Simulation summary

## Zn₂PtHf [F4̄3m, No. 216]
r2SCAN results
imaginary part of the interband dielectric function at 3 eV: 12
imaginary part of the interband dielectric function at 5 eV: 12

## Zn₂NbTa [P4/mmm, No. 123]
r2SCAN results
imaginary part of the interband dielectric function at 3 eV: 21
imaginary part of the interband dielectric function at 5 eV: 6.1

## Co3Zn2 [R-3m]
r2SCAN results
imaginary part of the interband dielectric function at 3 eV: 16
imaginary part of the interband dielectric function at 5 eV: 8.4

## Ir₅MoSc₂B₂ [P4/mbm, No. 127]
r2SCAN results
imaginary part of the interband dielectric function at 3 eV: 22
imaginary part of the interband dielectric function at 5 eV: 13

## SnAu₂Sc₃ [Cmmm, No. 65]
r2SCAN results
imaginary part of the interband dielectric function at 0.5 eV: 60
imaginary part of the interband dielectric function at 0.75 eV: 29
imaginary part of the interband dielectric function at 1 eV: 22
imaginary part of the interband dielectric function at 1.25 eV: 19
imaginary part of the interband dielectric function at 1.5 eV: 16
imaginary part of the interband dielectric function at 2 eV: 13

## IrNb [P2₁/m, No. 11]
r2SCAN results
imaginary part of the interband dielectric function at 3 eV: 26
imaginary part of the interband dielectric function at 5 eV: 15

## Au₇Pd₂Ca₃ [R3̄m, No. 166]
r2SCAN results
imaginary part of the interband dielectric function at 3 eV: 7.4
imaginary part of the interband dielectric function at 5 eV: 4.5

## InPd₆Sr₂Sb [C2/m, No. 12]
r2SCAN results
imaginary part of the interband dielectric function at 0.5 eV: 43
imaginary part of the interband dielectric function at 0.75 eV: 36
imaginary part of the interband dielectric function at 1 eV: 29
imaginary part of the interband dielectric function at 1.25 eV: 19
imaginary part of the interband dielectric function at 1.5 eV: 20
imaginary part of the interband dielectric function at 2 eV: 18

## Y₂CaSrS₄ [P2/m, No. 10]
r2SCAN results
imaginary part of the interband dielectric function at 3 eV: 0.61
imaginary part of the interband dielectric function at 5 eV: 3.2

## CaAu11Sn [C2/m]
r2SCAN results
imaginary part of the interband dielectric function at 0.5 eV: 108
imaginary part of the interband dielectric function at 0.75 eV: 70
imaginary part of the interband dielectric function at 1 eV: 47
imaginary part of the interband dielectric function at 1.25 eV: 34
imaginary part of the interband dielectric function at 1.5 eV: 23
imaginary part of the interband dielectric function at 2 eV: 11

## Pt₄La₃Ca₃ [Amm2, No. 38]
r2SCAN results
imaginary part of the interband dielectric function at 0.5 eV: 63
imaginary part of the interband dielectric function at 0.75 eV: 44
imaginary part of the interband dielectric function at 1 eV: 34
imaginary part of the interband dielectric function at 1.25 eV: 28
imaginary part of the interband dielectric function at 1.5 eV: 23
imaginary part of the interband dielectric function at 2 eV: 9.5

## Bi₂Tl [P6/mmm, No. 191]
r2SCAN+rVV10 results
imaginary part of the interband dielectric function at 3 eV: 16
imaginary part of the interband dielectric function at 5 eV: 4.5

## Ga₂MgCa [Pnma, No. 62]
r2SCAN results
imaginary part of the interband dielectric function at 0.5 eV: 62
imaginary part of the interband dielectric function at 0.75 eV: 42
imaginary part of the interband dielectric function at 1 eV: 29
imaginary part of the interband dielectric function at 1.25 eV: 20
imaginary part of the interband dielectric function at 1.5 eV: 20
imaginary part of the interband dielectric function at 2 eV: 17

## La2PdAgSb4 [P-4m2]
r2SCAN+rVV10 results
imaginary part of the interband dielectric function at 3 eV: 11
imaginary part of the interband dielectric function at 5 eV: 7.4

## Sn₄Cu [P4/mmm, No. 123]
r2SCAN results
imaginary part of the interband dielectric function at 0.5 eV: 98
imaginary part of the interband dielectric function at 0.75 eV: 49
imaginary part of the interband dielectric function at 1 eV: 49
imaginary part of the interband dielectric function at 1.25 eV: 36
imaginary part of the interband dielectric function at 1.5 eV: 30
imaginary part of the interband dielectric function at 2 eV: 14

## TaNb5Mo4 [P4/mmm]
r2SCAN results
imaginary part of the interband dielectric function at 0.5 eV: 96
imaginary part of the interband dielectric function at 0.75 eV: 45
imaginary part of the interband dielectric function at 1 eV: 27
imaginary part of the interband dielectric function at 1.25 eV: 25
imaginary part of the interband dielectric function at 1.5 eV: 25
imaginary part of the interband dielectric function at 2 eV: 22